Simulation summary

Calculations on Ni6GaGe (space group P4/mmm) with r2SCAN+SOC yield an E_MCA of 0.00 meV per magnetic atom and a total spin magnetisation (μ₀M_spin) of 0.17 T.
Calculations on tetragonal MoCrNi2 (space group P4/mmm, #123) with r2SCAN+SOC yield an E_MCA of 0.19 meV per magnetic atom, a dimensionless magnetic hardness (κ) of 2.38, a BH_max limit of 28 kJ/m³ and a total spin magnetisation (μ₀M_spin) of 0.38 T.